Computed values

According to SevenNet-0 (machine-learned potential), Mg3SnSi2O8 (C2/m) has a unit cell volume of 352.2 Å³, a number of formula units Z of 2 and a volume per atom of 12.58 Å³.
At the r²SCAN level, Mn3NiP2 (Pmc2_1, #26) shows a volume of the conventional unit cell of 151.9 Å³, a number of atoms in the cell of 12 and a volume per atom of 12.66 Å³.
According to r²SCAN+rVV10, Lu2CTe (P6_3/mmc, #194) has a unit cell volume (Z = 2) of 162.7 Å³.
At the r²SCAN level, CoNi9Al2 (P-1, #2) shows a unit cell volume (Z = 1) of 130.6 Å³ and a volume per atom of 10.88 Å³.
According to GGA-PBEsol, WAu (Cmme, #67) has a volume of the unit cell (Z = 4) of 130.5 Å³.
At the r²SCAN level, Ba2Zn(BO3)2 (C2/m, #12) shows a volume of the conventional unit cell of 277.9 Å³ and a number of atoms in the cell of 22.
At the r²SCAN level, Zr4MoC5 (R-3m, #166) shows a unit cell volume (hexagonal axes, 30 atoms) of 372.9 Å³.
According to PBEsol+D3(BJ), AsOF (Pnma) has a conventional cell volume of 161.8 Å³ and a number of formula units Z of 4.
According to r²SCAN, NaGe2N3 (Cmc2_1, #36) has a cell volume of 292.3 Å³, a number of formula units Z of 4 and a volume per atom of 12.18 Å³.
At the rev-vdW-DF2 level, sillenite Bi12TiO20 shows a volume of the unit cell (66 atoms) of 1067 Å³.
At the r²SCAN+D3(BJ) level, Sn2PtS5Se (Cm, #8) shows a cell volume V (18 atoms) of 399.7 Å³.
According to r²SCAN, CrOs4 (P6_3/mmc, #194) has a unit cell volume of 138.8 Å³ and a number of atoms in the cell of 10.
According to r²SCAN, NaAl(CO3)2 (R-3, #148) has a unit cell volume (hexagonal axes, 30 atoms) of 289.5 Å³ and a volume per atom of 9.650 Å³.
According to r²SCAN, TaTiP (Pnma, #62) has a cell volume of 178.2 Å³ and a number of atoms in the cell of 12.
According to GGA-PBEsol, HfTa5C6 (C2/m) has a unit-cell volume of 266.6 Å³, a number of formula units Z of 2 and a volume per atom of 11.11 Å³.
According to r²SCAN, MnRu2Sb (Fm-3m, #225) has a conventional cell volume of 238.8 Å³ and a number of formula units Z of 4.
According to GGA-PBEsol, Sn3Si7C2 (Cm) has a conventional cell volume (24 atoms) of 431.4 Å³.
According to MACE-MPA-0 (machine-learned potential), Ga2AsSb (C2/m, #12) has a volume of the conventional unit cell of 171.4 Å³ and a number of formula units Z of 2.
According to rVV10, C4H10S (P1, #1) has a volume of the conventional unit cell of 269.5 Å³ and a number of atoms in the cell of 30.
According to rigid-ion Morse (force field), MgCo2O3 (P3m1, #156) (remark: not the ground state) has a unit cell volume of 72.30 Å³ and a number of formula units Z of 1.
According to r²SCAN+rVV10, TiNiPtAl (F-43m) has a cell volume V of 220.7 Å³ and a number of formula units Z of 4.
According to WC, CoNi3Si8 (Cmmm, #65) has a conventional cell volume (Z = 2) of 310.5 Å³.
According to GFN1-xTB (tight binding), Mo3S4Se2 (Cm, #8) (remark: doubtful: it relaxed to a cell whose proportions differ from the given one's by over 8%) has a unit cell volume of 330.8 Å³ and a number of formula units Z of 2.
At the GFN1-xTB (tight binding) level, SnSiGe2 (R3m) shows a cell volume (hexagonal axes) of 304.0 Å³ and a number of formula units Z of 3.
According to r²SCAN+rVV10, Cd2Si7P7Te2 (P-3, #147) has a unit cell volume of 1727 Å³ and a number of atoms in the cell of 72.
At the SevenNet-l3i5 (machine-learned potential) level, LiCuSe (P-6m2, #187) shows a unit cell volume of 53.55 Å³, a number of atoms in the cell of 3 and a volume per atom of 17.85 Å³.
According to r²SCAN, ZnIn2SnO6 (Ibca, #73) has a unit-cell volume (80 atoms) of 990.4 Å³.
According to r²SCAN, VCrIr2 (P4/mmm, #123) has a unit-cell volume of 54.44 Å³ and a number of atoms in the cell of 4.
According to MACE-MPA-0 (machine-learned potential), Sc6Cu2Ga3Sn (I4mm) has a unit cell volume of 455.5 Å³, a number of atoms in the cell of 24 and a volume per atom of 18.98 Å³.
According to GFN1-xTB (tight binding), Ge5Si4C (Imm2, #44) has a unit cell volume of 404.3 Å³ and a number of formula units Z of 2.
At the r²SCAN level, Hf4P3N2 (P6_3/mmc, #194) shows a volume of the unit cell (18 atoms) of 292.0 Å³ and a volume per atom of 16.22 Å³.
At the r²SCAN level, Th3Sn2N (P4/mbm, #127) shows a unit-cell volume (Z = 2) of 309.4 Å³.